vdW-DF2 run on Cu5InF8 in I-4 (remark: doubtful: it relaxed to a cell whose proportions differ from the given one's by over 8%) finished: conventional cell volume = 377.8 Å³, number of atoms in the cell = 28, volume per atom = 13.49 Å³
DFT (r2SCAN) run on zinc-blende ZnS in F-43m finished: conventional cell volume (Z = 4) = 156.5 Å³, volume per atom = 19.56 Å³
vdW-DF2 run on Y4Au3Cd in P4/mmm finished: conventional cell volume (8 atoms) = 201.0 Å³
DFT (r2SCAN) run on LaZn2 in P6/mmm finished: conventional cell volume (Z = 1) = 68.58 Å³
DFT-PBEsol run on Ag3BiS4 in I-42m finished: conventional cell volume (16 atoms) = 383.7 Å³
r2SCAN+rVV10 run on Ca2CeThAs4 in P2/m finished: conventional cell volume = 214.2 Å³, number of atoms in the cell = 8
DFT (r2SCAN) run on CaF2 in Fm-3m finished: conventional cell volume (12 atoms) = 160.9 Å³
hybrid DFT (HSE06) run on FrPbBi in Imm2 finished: conventional cell volume = 567.7 Å³, number of atoms in the cell = 12
BEEF-vdW run on ZnAsS in Pmn21 (remark: doubtful: it relaxed to a cell whose proportions differ from the given one's by over 8%) finished: conventional cell volume (Z = 2) = 124.5 Å³, volume per atom = 20.75 Å³
EAM (force field) run on Ni2Cu in P2/m finished: conventional cell volume (6 atoms) = 67.14 Å³, volume per atom = 11.19 Å³
MACE-MPA-0 (machine-learned potential) run on Ti2NbAl9 in C2/m finished: conventional cell volume = 372.4 Å³, number of formula units Z = 2
PET-OMat-S (machine-learned potential) run on Ti2AgAl3 in P3m1 finished: conventional cell volume (Z = 1) = 101.9 Å³, volume per atom = 16.98 Å³